{"compound": "C20H8CoN6S8", "space_group": "P-1, #2", "method": "r²SCAN+rVV10", "effective density of states at the valence band edge at 300 K [cm^-3]": 3.8e+20, "energy separation to the next valence band of the same spin [eV]": 0.14, "energy separation between the spin-up and spin-down valence-band maxima [eV]": 0.02}
{"compound": "Ca2CrF8", "space_group": "P-1, #2", "method": "r²SCAN+U", "effective density of states at the valence band edge at 300 K [cm^-3]": 1.6e+21, "energy separation to the next valence band of the same spin [eV]": 0.27, "energy separation between the spin-up and spin-down valence-band maxima [eV]": 0.76}
{"compound": "Na4AgTeO6", "space_group": "C2/c, #15", "method": "r²SCAN", "effective density of states at the valence band edge at 300 K [cm^-3]": 6.1e+20, "energy separation to the next valence band of the same spin [eV]": 0.01, "energy separation between the spin-up and spin-down valence-band maxima [eV]": 0.72}
{"compound": "Cu3MgMn4O12", "space_group": "Im-3", "method": "r²SCAN+U", "effective density of states at the valence band edge at 300 K [cm^-3]": 4.3e+19, "energy separation to the next valence band of the same spin [eV]": 0.00, "energy separation between the spin-up and spin-down valence-band maxima [eV]": 0.64}
{"compound": "Ca2CeMoO6", "space_group": "P21/c, #14", "method": "r²SCAN+U", "effective density of states at the valence band edge at 300 K [cm^-3]": 1.4e+20, "energy separation to the next valence band of the same spin [eV]": 0.00, "energy separation between the spin-up and spin-down valence-band maxima [eV]": 1.93}
{"compound": "ZnAl2VO6", "space_group": "C2/c", "method": "r²SCAN+U", "effective density of states at the valence band edge at 300 K [cm^-3]": 3.7e+20, "energy separation to the next valence band of the same spin [eV]": 0.09, "energy separation between the spin-up and spin-down valence-band maxima [eV]": 1.38}
{"compound": "K2Cr2USe6", "space_group": "C2/m", "method": "r²SCAN+rVV10", "effective density of states at the valence band edge at 300 K [cm^-3]": 3.3e+20, "energy separation to the next valence band of the same spin [eV]": 0.00, "energy separation between the spin-up and spin-down valence-band maxima [eV]": 0.79}
{"compound": "Ba2VF8", "space_group": "C2/m, #12", "method": "r²SCAN+U", "effective density of states at the valence band edge at 300 K [cm^-3]": 5e+20, "energy separation to the next valence band of the same spin [eV]": 2.07, "energy separation between the spin-up and spin-down valence-band maxima [eV]": 2.16}
{"compound": "RbPb2NpCl8", "space_group": "Pmmm, #47", "method": "r²SCAN+rVV10", "effective density of states at the valence band edge at 300 K [cm^-3]": 8.9e+20, "energy separation to the next valence band of the same spin [eV]": 0.05, "energy separation between the spin-up and spin-down valence-band maxima [eV]": 1.84}
{"compound": "C10H12CuN8S2", "space_group": "P21/c, #14", "method": "r²SCAN+rVV10", "effective density of states at the valence band edge at 300 K [cm^-3]": 7.1e+20, "energy separation to the next valence band of the same spin [eV]": 0.00, "energy separation between the spin-up and spin-down valence-band maxima [eV]": 0.04}